DFT results

| Compound | Space group | Method | Result |
|---|---|---|---|
| Mo2In3Sb | Fmm2 | PET-OMat-S (machine-learned potential) | cell volume V (24 atoms) 518.5 Å³; volume per atom 21.60 Å³ |
| Pd6HgZn | P4/mmm | r2SCAN | cell volume V 122.7 Å³; number of formula units Z 1; volume per atom 15.34 Å³ |
| LiAg₃TiSe₃S | #160 | PBEsol | cell volume V (hexagonal axes) 641.0 Å³; number of atoms in the cell 27; volume per atom 23.74 Å³ |
| Ta₂Nb₃MoC₆ | #156 | PET-OMAD-S (machine-learned potential) | cell volume (Z = 1) 130.3 Å³; volume per atom 10.86 Å³ |
| Nb₂Si | #225 | LDA | volume of the unit cell (Z = 4) 211.6 Å³ |
| ZrNbSb | #69 | r2SCAN | cell volume V (Z = 8) 508.9 Å³ |
| Ba₂CeZrO₆ | #12 | r²SCAN+U | conventional cell volume (20 atoms) 320.0 Å³ |
| Al₈Si | #139 | PBEsol | volume of the conventional unit cell 286.9 Å³; number of formula units Z 2 |
| HfNbCSb | P63mc | BEEF-vdW | volume of the unit cell 134.1 Å³; number of formula units Z 2 |
| TaVIr₂ | #107 | r2SCAN | unit cell volume 474.9 Å³; number of formula units Z 8 |
| Zr₃InN | #12 | r2SCAN | volume of the conventional unit cell (20 atoms) 373.4 Å³ |
| TaPtS₂Te₂ | #10 | rev-vdW-DF2 | unit cell volume 138.4 Å³; number of formula units Z 1; volume per atom 23.07 Å³ |